Crystal; Symmetry; Theory; Result
radium palladium americium oxide Ra2PdAmO6; Fm-3m, no. 225; r²SCAN; "Pd atomic magnetic moment μ(Pd) 0.17 μ_B; Am atomic magnetic moment μ(Am) 4.48 μ_B; O atomic magnetic moment μ(O) -0.04 μ_B"
RbEuF3; R-3c; r²SCAN; Eu atomic magnetic moment μ(Eu) 6.72 μ_B
YSc6Hf2 intermetallic; P-6m2, no. 187; r²SCAN; Y atomic magnetic moment μ(Y) -0.31 μ_B
Na2Am(CO3)(PO4); P21/m, no. 11; r²SCAN; Am atomic magnetic moment μ(Am) 5.51 μ_B
nickel titanium vanadium sulfide NiTiVS4; Imma, no. 74; r²SCAN; "Ni atomic magnetic moment μ(Ni) -0.89 μ_B; Ti atomic magnetic moment μ(Ti) 0.25 μ_B; V atomic magnetic moment μ(V) 1.64 μ_B"
cobalt scandium iodide CoSc6I10; P-1, no. 2; r2SCAN+rVV10; Co atomic magnetic moment μ(Co) -0.33 μ_B
ordered Na1.5Li0.5USe3; C2/m, no. 12; r2SCAN+rVV10; U atomic magnetic moment μ(U) 2.03 μ_B
europium indium arsenide EuIn2As2; P63/mmc, no. 194; r2SCAN+rVV10; Eu atomic magnetic moment μ(Eu) 6.85 μ_B
silver chromium oxide AgCr2O6; P-1, no. 2; r2SCAN+U; Ag atomic magnetic moment μ(Ag) -0.04 μ_B
V6Cr5Ni intermetallic; Immm, no. 71; r²SCAN; Ni atomic magnetic moment μ(Ni) -0.36 μ_B
Y2HfZn6; P6/mmm; r²SCAN; "Y atomic magnetic moment μ(Y) 0.04 μ_B; Hf atomic magnetic moment μ(Hf) 0.21 μ_B"
AmAt2·2H2O; C2/c, no. 15; r²SCAN; Am atomic magnetic moment μ(Am) 6.52 μ_B